Simulation summary

Formula & Space group & Theory & Result \\
\hline
yttrium rhodium germanide (Y$_2$Rh$_2$Ge) & C2/c & r2SCAN & V$_{zz}$(Y) 6.64 ×10²¹ V/m²; Y quadrupolar asymmetry parameter η$_Q$ 0.89; V$_{zz}$(Rh) 13.3 ×10²¹ V/m²; Rh quadrupolar asymmetry parameter η$_Q$ 0.88; V$_{zz}$(Ge) -5.31 ×10²¹ V/m²; Ge quadrupolar asymmetry parameter η$_Q$ 0.41 \\
MgUB$_2$O$_7$ & Pbcm & r2SCAN & V$_{zz}$(Mg) 1.81 ×10²¹ V/m²; Mg quadrupolar asymmetry parameter η$_Q$ 0.32; magnitude of e²qQ/h at the Mg site 8.70 MHz; highest pure quadrupole resonance frequency of magnesium 2.56 MHz; V$_{zz}$(U) -87.2 ×10²¹ V/m²; U quadrupolar asymmetry parameter η$_Q$ 0.94 \\